r2SCAN run on SrCu₃Ru₄O₁₂ (space group Im3̄), Mössbauer hyperfine parameters of 99Ru finished: isomer shift against Ru metal (Ru) = -0.36 mm/s, quadrupole coupling (Ru) = 0.02 mm/s, field gradient Vzz (Ru) = 0.24 ×10²¹ V/m², field gradient's asymmetry (Ru) = 0.00
r2SCAN+rVV10 run on Cu₃GaTe₄ (space group Pmn2₁) finished: magnetic moment = 0.00 μB per atom